First-principles data

We ran optB88-vdW on hexagonal MnSe2 in P63/mmc (remark: not the ground state; doubtful) and found that its volume of the conventional unit cell is 120.0 Å³ and its number of formula units Z is 2. We ran DFT-r2SCAN on Rb3Np(PO4)2 in C2/m and found that its unit cell volume is 476.3 Å³, its number of formula units Z is 2 and its volume per atom is 17.01 Å³. When trigonal Y2ThO4ClF in P-3m1 is calculated with r2SCAN+rVV10, the unit cell volume is 283.5 Å³ and the number of formula units Z is 2. We ran DFT-r2SCAN on RbNbF6 in Fm-3m and found that its unit cell volume is 840.0 Å³ and its number of atoms in the cell is 32. When behierite (TaBO4) is calculated with DFT-HSE06, the cell volume V (Z = 4) is 211.2 Å³. When monoclinic Y5Ga2Ge2 in Cm is calculated with MACE-MPA-0 (machine-learned potential), the unit cell volume is 438.5 Å³ and the number of atoms in the cell is 18. When ZrCu4Zn in F-43m is calculated with DFT-r2SCAN, the conventional cell volume (24 atoms) is 325.4 Å³. We ran SevenNet-l3i5 (machine-learned potential) on hexagonal Ta4VN5 in P-6m2 and found that its unit cell volume is 107.5 Å³ and its number of atoms in the cell is 10. When hexagonal TaFeAs in P-62m is calculated with DFT-HSE06 (remark: doubtful: it relaxed to a cell whose proportions differ from the given one's by over 8%), the unit cell volume is 130.8 Å³ and the number of formula units Z is 3. When tetragonal Zr2PtCu in P4/mmm is calculated with EAM (force field), the unit cell volume (4 atoms) is 72.00 Å³. When tetragonal SrAu2Al2 in I4/mmm is calculated with r2SCAN+SOC, the conventional cell volume (Z = 2) is 212.8 Å³. When Mg8SnGe3 in Pm-3m is calculated with DFT-PBEsol, the unit cell volume (12 atoms) is 269.2 Å³. When monoclinic ZrW2TaC4 in C2/m is calculated with DFT-r2SCAN, the conventional cell volume (Z = 2) is 178.2 Å³. We ran DFT-r2SCAN on Na2SeO4 in Cmcm and found that its conventional cell volume is 383.6 Å³ and its number of atoms in the cell is 28. When orthorhombic Ba2VO4 in Pnma is calculated with r2SCAN+U, the unit cell volume (28 atoms) is 480.5 Å³. We ran DFT-r2SCAN on triclinic LuMo5ReSe2S6 in P1 and found that its unit cell volume (Z = 1) is 286.5 Å³. When Ca2ScAl2Se6 in C2 is calculated with DFT-r2SCAN, the cell volume V is 522.4 Å³ and the number of formula units Z is 2. We ran PET-OMat-S (machine-learned potential) on hexagonal V4InC2As in P-6m2 and found that its volume of the conventional unit cell is 102.0 Å³, its number of atoms in the cell is 8 and its volume per atom is 12.75 Å³. We ran DFT (LDA) on trigonal SrAlZn2Si2 in P-3m1 and found that its volume of the unit cell (Z = 1) is 108.8 Å³. When orthorhombic Ga3AlAs3Sb in Amm2 is calculated with GFN1-xTB (tight binding), the volume of the unit cell is 394.0 Å³ and the number of atoms in the cell is 16. We ran DFT-r2SCAN on Ba3Sr4O7 in Immm and found that its conventional cell volume is 531.4 Å³ and its number of formula units Z is 2. When ScMgRhIn3 in Pmma is calculated with DFT-r2SCAN, the conventional cell volume (Z = 2) is 247.7 Å³. When rhombohedral CuScTe2 in R3m is calculated with DFT-PBEsol, the unit-cell volume (hexagonal axes, Z = 3) is 346.9 Å³. When hexagonal TiAl2 in P6222 is calculated with DFT-HSE06, the volume of the conventional unit cell is 150.6 Å³ and the number of atoms in the cell is 9. When tetragonal SeO2 in P42/mbc is calculated with CHGNet 0.3.0+D3(BJ) (machine-learned potential), the unit cell volume is 350.2 Å³, the number of atoms in the cell is 24 and the volume per atom is 14.59 Å³. When monoclinic InNbO4 in P2/c is calculated with vdW-DF2, the volume of the unit cell (12 atoms) is 156.5 Å³ and the volume per atom is 13.04 Å³. When rhombohedral CsPbCl3 in R3m is calculated with DFT-PBEsol, the conventional cell volume (hexagonal axes, 15 atoms) is 530.6 Å³. We ran r2SCAN+SOC on trigonal Ba2H2O2ClBr in P3m1 and found that its volume of the conventional unit cell (8 atoms) is 183.3 Å³. We ran optPBE-vdW on tetragonal IrCuZnAl in I-4m2 and found that its unit-cell volume (Z = 2) is 110.1 Å³. We ran DFT-r2SCAN on FeIr2Pd in R-3m and found that its unit cell volume (hexagonal axes, Z = 3) is 166.8 Å³. When tetragonal Ga4P3Sb in I-42m is calculated with PBEsol+D3(BJ), the conventional cell volume is 348.5 Å³ and the number of atoms in the cell is 16. When RbMnBi in P4/nmm is calculated with r2SCAN+rVV10, the cell volume is 197.3 Å³, the number of formula units Z is 2 and the volume per atom is 32.88 Å³.